Simulation summary

DFT-r2SCAN gives YFe3Ge2 (space group P63/mmc) a zz component of the Y electric-field-gradient tensor in its principal axis system of -1.47 ×10²¹ V/m², an EFG asymmetry parameter η at the Y site of 0.00, a zz component of the Ge electric-field-gradient tensor in its principal axis system of 1.56 ×10²¹ V/m², an EFG asymmetry parameter η at the Ge site of 0.00, an absolute value of eQV_zz/h at the germanium nucleus of 7.37 MHz and a Ge NQR frequency ν_NQR (highest line) of 1.23 MHz.
DFT-r2SCAN gives PdCa5O6 (space group C2/m) a mean Bader basin volume V_Bader of Ca of 11.3 Å³, a mean Bader basin volume V_Bader of Pd of 16.4 Å³ and a mean Bader basin volume V_Bader of O of 14.5 Å³.
DFT-r2SCAN gives ZrTi2MoN4 (space group R3m) (-1.5% biaxial strain in the (0001) plane) a cell volume per atom of 10.1 A^3/atom.
r²SCAN+rVV10 gives CdHg2Cs3Cl9 (space group P-3m1) a Cs 5p orbital occupancy per atom of 6.0, a normalized first moment of the occupied Cs 5p projected density of states about the VBM of -6.51 eV, a Hg 5d orbital occupancy per atom of 10, a normalized first moment of the occupied Hg 5d projected density of states about the VBM of -5.64 eV, a Cd 4d orbital occupancy per atom of 10 and a normalized first moment of the occupied Cd 4d projected density of states about the VBM of -7.30 eV.